DFT results

MACE-MPA-0 (machine-learned potential) run on orthorhombic SnSiO4 (space group Fmmm, No. 69) finished: unit cell volume = 1118 Å³, number of formula units Z = 8
PBEsol run on orthorhombic Ag2CuSn (space group Pmn2_1, No. 31) finished: unit cell volume (8 atoms) = 134.2 Å³, volume per atom = 16.77 Å³
r2SCAN run on orthorhombic Li4Lu2O5 (space group Cmmm, No. 65) finished: unit cell volume (22 atoms) = 256.1 Å³, volume per atom = 11.64 Å³
r2SCAN run on trigonal Co2NiAl3 (space group P-3m1, No. 164) finished: unit cell volume = 69.48 Å³, number of formula units Z = 1
LDA run on tetragonal ordered Ba0.75Ca0.25Te (space group P4/mmm, No. 123) finished: unit cell volume (8 atoms) = 306.4 Å³
HSE06 run on tetragonal Mg4Te3Se (space group P-4m2, No. 115) finished: unit cell volume = 254.1 Å³, number of formula units Z = 1
HSE06 run on orthorhombic PbZnO2 (space group Pbca, No. 61) finished: unit cell volume = 1002 Å³, number of atoms in the cell = 64
PBEsol run on Si3CGe2 (space group Imm2) finished: unit cell volume (Z = 2) = 203.4 Å³
r2SCAN run on orthorhombic Ba3RhAs3 (space group Cmce, No. 64) finished: unit cell volume (56 atoms) = 1783 Å³
r2SCAN run on monoclinic Ge2BiSbTe5 (space group Cm, No. 8) (remark: doubtful: the k-mesh, or the interpolation on it, may be too coarse) finished: unit cell volume = 591.4 Å³, number of formula units Z = 2
MACE-MPA-0 (machine-learned potential) run on orthorhombic In3GaS4 (space group Cmmm, No. 65) finished: unit cell volume = 358.4 Å³, number of formula units Z = 2
r2SCAN run on cubic MgTiIrZn (space group F-43m, No. 216) finished: unit cell volume = 241.5 Å³, number of atoms in the cell = 16